Computed values

- AuSn2Te (R3m): r2SCAN+rVV10 λ at the reflectance dip 400 nm, minimum reflectance of the dip 63 %
- BaZrZnAs3 (P2_1/m): r2SCAN+rVV10 λ at the reflectance dip 460 nm, minimum reflectance of the dip 31 %
- ZrCoNiIn (F-43m): DFT-r2SCAN λ at the reflectance dip 500 nm, minimum reflectance of the dip 37 %
- Ru2Zn3 (P4_132): DFT-r2SCAN λ at the reflectance dip 690 nm, minimum reflectance of the dip 54 %
- SrZnGa (C2/m): DFT-r2SCAN λ at the reflectance dip 440 nm, minimum reflectance of the dip 50 %
- Ca2Au6Ge (Fm-3m): DFT-r2SCAN λ at the reflectance dip 660 nm, minimum reflectance of the dip 60 %
- SrCa2Ag3 (P4/mmm): DFT-r2SCAN λ at the reflectance dip 670 nm, minimum reflectance of the dip 50 %
- Ti3NbPd2 (P4/mmm): DFT-r2SCAN λ at the reflectance dip 400 nm, minimum reflectance of the dip 47 %
- tantalum diselenide (C2/m): r2SCAN+rVV10 λ at the reflectance dip 400 nm, minimum reflectance of the dip 22 %
- EuOs2P2 (I4/mmm): DFT-r2SCAN λ at the reflectance dip 610 nm, minimum reflectance of the dip 38 %
- HoCoSi2 (Cmcm): DFT-r2SCAN λ at the reflectance dip 570 nm, minimum reflectance of the dip 38 %
- HoTiSi (P4/nmm): DFT-r2SCAN λ at the reflectance dip 720 nm, minimum reflectance of the dip 42 %
- Ti4RhC2Se (P-6m2): DFT-r2SCAN λ at the reflectance dip 460 nm, minimum reflectance of the dip 44 %
- Hf4AuC2Bi (P-6m2): DFT-r2SCAN λ at the reflectance dip 410 nm, minimum reflectance of the dip 38 %
- ScRe2O6 (P21/c): DFT-r2SCAN λ at the reflectance dip 520 nm, minimum reflectance of the dip 11 %
- Ca2MgPt4Ge3 (P-4m2): DFT-r2SCAN λ at the reflectance dip 400 nm, minimum reflectance of the dip 34 %
- Y4ZnN3 (P6_3/mmc): DFT-r2SCAN λ at the reflectance dip 610 nm, minimum reflectance of the dip 21 %
- La2MnAgN (P4/mmm): DFT-r2SCAN λ at the reflectance dip 690 nm, minimum reflectance of the dip 44 %
- La4AsP3 (Cmmm): r2SCAN+rVV10 λ at the reflectance dip 480 nm, minimum reflectance of the dip 29 %
- TbCoC2 (Amm2): DFT-r2SCAN λ at the reflectance dip 570 nm, minimum reflectance of the dip 33 %
- half-Heusler lanthanum platinum bismuthide (F-43m): r2SCAN+rVV10 λ at the reflectance dip 450 nm, minimum reflectance of the dip 28 %
- Y2NiRu (Fm-3m): DFT-r2SCAN λ at the reflectance dip 450 nm, minimum reflectance of the dip 41 %
- NaNi4P3 (P4/mmm): DFT-r2SCAN λ at the reflectance dip 510 nm, minimum reflectance of the dip 34 %
- Mg8RhIr2 (Immm): DFT-r2SCAN λ at the reflectance dip 410 nm, minimum reflectance of the dip 47 %